crystal; symmetry; case; functional; remark; surface energy σ [J m⁻²]
La8PtAu2; C2/m, monoclinic; (110) surface, 15.0 Å thick layer; PET-MAD-S 1.6 (machine-learned potential); -; 0.73
TiCo; Pnma; (010) surface, 10.2 Å film; GGA-PBEsol; doubtful: this method may have relaxed the cell to another structure than the given one; 2.57
La2SnO2S3; Pnma, orthorhombic; (011) surface; r2SCAN+rVV10; -; 0.83
Nb3Mo13; R-3m, rhombohedral; (12-32) surface; r²SCAN; -; 3.08
SrAg2Ge2; I4/mmm, tetragonal; (101) surface, top layer a half layer of Sr, then Ag; r²SCAN; -; 0.90
Mo2Mn3Si; P63/mmc, hexagonal; (11-22) surface; r2SCAN+rVV10; -; 2.59
Cd2SiO4 (cadmium orthosilicate); R-3, rhombohedral; (3-1-21) surface; r²SCAN; perhaps lowered by a distortion; 0.98
CHKN2; P212121; (001) surface, ending in H over CNH; r2SCAN+rVV10; -; 0.27
UNi2As2; P4/nmm, tetragonal; (100) surface, 8.3 Å thick layer; LDA; doubtful: it includes the strain energy of another functional's geometry; 1.29
Sc4Ru2ZnGa; P4/mmm, tetragonal; (201) surface; r²SCAN; -; 1.67
Ti2Nb7MoTe16; P-6m2, hexagonal; (0001) surface; r²SCAN; -; 0.48
Ag2AlBSe4; I-4, tetragonal; (103) surface; r²SCAN; -; 0.40
MnRh4Ge2; R-3m; (01-18) surface; r²SCAN; -; 1.72
LaSc2Rh9; C2/m, monoclinic; (100) surface, 8.4 Å thick layer; PET-OMAD-S (machine-learned potential); -; 1.71
scheelite-type CaMoO4; I41/a; (001) surface, 5.7 Å film; LDA; doubtful: it includes the strain energy of another functional's geometry; 0.70
Bi4As2Se3; P-3m1, trigonal; (0001) surface; r2SCAN+rVV10; -; 0.16
ZrAl2Si; I4/mmm, tetragonal; (100) surface, 3.8 Å thick layer; r2SCAN+rVV10; doubtful: it includes the strain energy of another functional's geometry; 1.93
HfTiTaC2N; P63mc; (10-10) surface; r²SCAN; -; 2.43
NiAuGa4; P4/mmm, tetragonal; (100) surface, spin polarisation off; r²SCAN; -; 1.13
Zn4GeS6; Cc, monoclinic; (11-1) surface; r²SCAN; -; 0.38
Hf3NbCN2; Imm2, orthorhombic; (010) surface, 4.5 Å thick layer; r2SCAN+SOC; doubtful: it includes the strain energy of another functional's geometry; 1.64
MgPdGa; I4mm, tetragonal; (100) surface, 6.5 Å thick layer; rMS-RPBEl; doubtful: it includes the strain energy of another functional's geometry; 1.27
In4P2Te3; Imm2, orthorhombic; (010) surface; r2SCAN+rVV10; -; 0.50
SrZnBiSb; I4/mmm, tetragonal; (100) surface, 4.5 Å thick layer; SG4; doubtful: it includes the strain energy of another functional's geometry; 0.54
Fe2MnGa; I4/mmm, tetragonal; (100) surface; r²SCAN; -; 1.70
Sr2YAg5S6; C2/m; (001) surface; r²SCAN; may be polar; 0.61
Heusler ScNi2Ga; -; (210) surface, spin polarisation off; r²SCAN; -; 1.86
TaMo2Be2; P4/mbm; (001) surface; r²SCAN; -; 3.74
Hf2TiIr2In3; Amm2; (010) surface, ending in half a plane of TiIn over In; r²SCAN; -; 1.52
LaLu3S6; P21/m; (10-3) surface; r²SCAN; -; 0.79
BaMnCuAsTe; P4/nmm, tetragonal; (103) surface; r2SCAN+rVV10; -; 0.60
Ti3Ga2C2; P-3m1, trigonal; (0001) surface; r²SCAN; -; 1.14